DFT results

At the DFT (r2SCAN) level, Mn7O12Th (Im-3) shows a volume of the conventional unit cell of 420.8 Å³ and a number of atoms in the cell of 40.

According to DFT (PBEsol), AlFeRuTi (F-43m) has a volume of the conventional unit cell (Z = 4) of 206.5 Å³.